First-principles data

## SnRh5Mg6 (space group Immm, #71), 119Sn nuclear gamma resonance (NGR) spectrum
r²SCAN results
Sn isomer shift relative to CaSnO3 or SnO2: 1.77 mm/s
quadrupole splitting (QS) at the Sn site: -1.08 mm/s
main component V_zz of the EFG tensor at Sn: 12.8 ×10²¹ V/m²
Sn quadrupolar asymmetry parameter η_Q: 0.34